Calculations on electron transport in Hg3Te2Br2 (I2_13) with r²SCAN + spin-orbit coupling yield a Seebeck coefficient at 900 K and a carrier concentration of 1e+18 cm⁻³ of -650 μV/K, a Seebeck coefficient at 900 K and a carrier concentration of 1e+19 cm⁻³ of -452 μV/K, a Seebeck coefficient at 900 K and a carrier concentration of 1e+20 cm⁻³ of -259 μV/K and a Seebeck coefficient at 900 K and a carrier concentration of 1e+21 cm⁻³ of -101 μV/K.
Calculations on YRhPd2Ga4 (R-3m) with r²SCAN yield an occupation n_4s per Ga atom of 1.1, a centre of gravity of the occupied Ga 4s states with respect to the Fermi energy of -7.13 eV, an occupation n_4p per Ga atom of 2.1 and a centre of gravity of the occupied Ga 4p states with respect to the Fermi energy of -3.72 eV.
Calculations on Ag3Ga2InSeS5 (P1) with PET-OMat-S (machine-learned potential) yield a formation energy from the elements of -0.48 eV per atom.
With r²SCAN+rVV10, we obtain for Cs3K3PbI8 (R-3m) a magnitude of CQ(K) of 0.814 MHz, a highest ν_NQR(K) of 0.416 MHz, a Vzz at the Pb nucleus of 1.08 ×10²¹ V/m² and an asymmetry parameter of the electric field gradient at Pb of 0.00.
Calculations on Pd5TlSb (P4/mmm) with r²SCAN yield an average Bader charge of Pd of -0.21 e, an average Bader charge of Tl of 0.44 e and an average Bader charge of Sb of 0.62 e.
With r²SCAN+rVV10, we obtain for tetragonal BaTiO3(100) with a trigonal SrZn2As2(10-11) overlayer an ideal work of separation (W_sep) of 1.21 J/m2, a smallest cross-interface atomic separation of 2.25 Å and a potential step due to the interface dipole of -0.416 eV.
With GGA-PBEsol, we obtain for TiRu2PtAl2 (Cmmm) a frequency of the lowest Γ-point optical mode (negative values denote imaginary frequencies) of 115.8 1/cm.
Calculations on orthorhombic SiSe2(110) with a monoclinic Ba2Bi2O5(100) overlayer with r²SCAN+rVV10 yield an ideal work of separation (W_sep) of 0.20 J/m2, a smallest cross-interface atomic separation of 2.71 Å and a potential step due to the interface dipole of 0.08 eV.
Calculations on K3Cr11S18 (C2/m) with r²SCAN yield a conduction-band effective mass of 4.20 m₀.
Calculations on Ca3MgLa2Pt4 (C222) with HSE (remark: doubtful: it includes the strain energy of another functional's geometry) yield a formation energy from the elements of -0.82 eV per atom.
With GGA-PBEsol, we obtain for CoNi12Cu3 (P4/mmm) an elastic stiffness constant C13 of 181.1 GPa, an elastic stiffness constant C33 of 291.7 GPa, an elastic stiffness constant C44 of 139.1 GPa, a maximum spin magnetic moment on a single atom of 1.759 μ_B, a ν_VRH of 0.308 and a longitudinal sound speed in the polycrystalline material of 6.073 km/s.
With HSE, we obtain for AgIn2AsS2 (I-4m2) a computed smallest direct gap of 0.80 eV, a computed Eg^SOC of 0.77 eV and a computed SOC-corrected minimum direct gap of 0.77 eV.
Calculations on Fe2PdPt4Cu (P4mm) with r²SCAN yield a D(EF) with spin-orbit interaction of 0.69 per eV per atom.
Calculations on Sr2MgPd4Si3 (P-4m2) with r²SCAN yield a shear elastic modulus of 31.1 GPa, an elastic modulus (E) of 84.2 GPa, a Poisson coefficient of 0.35, a density of 6.15 g/cm^3, a K of 95.0 GPa and an elastic anisotropy (universal index) of 0.65.
With Boltzmann equation in the hybrid HSE06, we obtain for B8 MgTe (temperature: 300) an average lattice thermal conductivity at 300 K from the Boltzmann transport equation (HSE06) of 2.54 W m-1 K-1, a LTC in the most thermally resistive direction at 300 K from the phonon Boltzmann equation at the HSE06 level of 2.17 W m-1 K-1, a ratio of largest to smallest principal lattice thermal conductivity at 300 K from the phonon Boltzmann equation at the HSE06 level of 1.51, an average phonon broadening relative to mode frequency at 300 K from the BTE with the HSE06 hybrid functional of 5.41 % and a κC/(κP + κC) at 300 K (phonon BTE, HSE06) of 5.52 %.
With r²SCAN, we obtain for the Mn3Pt (10-10) surface (P6_3/mmc) a workfunction of 4.26 eV.
Calculations on La3Cu2Al3 (Cmcm) with r²SCAN yield an occupation n_3p per Al atom of 2.2 and a centre of gravity of the occupied Al 3p states with respect to the Fermi energy of -1.86 eV.
With HSE, we obtain for the Ba2MnTaO6 (1 1 0) surface (I4/mmm) (top layer MnTaO4, then Ba2O2, from the bulk band edges) a surface electron affinity of 3.69 eV.
With Boltzmann equation in r²SCAN, we obtain for Mg2InPN4 (Pmn2_1) a relative coherence contribution to the lattice thermal conductivity at 300 K (BTE, r2SCAN) of 0.60 %, a highest-to-lowest directional ratio of lattice thermal conductivity κl at 300 K obtained by solving the BTE with r2SCAN force constants of 1.32, a r2SCAN BTE phonon thermal conductivity κph in the direction of poorest heat conduction at 300 K of 25.17 W m-1 K-1, an average frequency-normalised phonon linewidth at 300 K (Boltzmann transport, r2SCAN) of 0.57 %, an average lattice thermal conductivity at 300 K from the Boltzmann transport equation with r2SCAN of 30.15 W m-1 K-1 and a direction-averaged κL (r2SCAN, 300 K, 20 nm grains) of 4.99 W m-1 K-1.
With rVV10, we obtain for C12H10N2Te2 (P1) (at a pressure of 1.5 GPa) (remark: without LO-TO splitting) an ω_max(Γ) of 3047 1/cm.
Calculations on the BeSnAsP (0 1 0) surface (Cc) (top layer P, then Be, from the bulk band edges) with HSE yield a surface electron affinity of 4.01 eV.
Calculations on Ta2Ni on 6H-SiC(0001) with r²SCAN with HSE06 band edges (remark: this method failed its lab check) yield a barrier height ΦBn of 0.85 eV and a barrier height ΦBp of 2.06 eV.
Calculations on CsTaOI3Br (P1) with rVV10 yield a frequency of the lowest Γ-point optical mode (negative values denote imaginary frequencies) of 37.56 1/cm.
Calculations on the Ca2Pd2Ag (0 1 1) surface (Immm) (top layer Ca, then Pd) with r²SCAN yield a workfunction of 3.04 eV.